Computed values

Task: estimate the r2SCAN result for Sr3Ga4Al7 (space group C2/m).
Answer: unit-cell volume (28 atoms) 590.2 Å³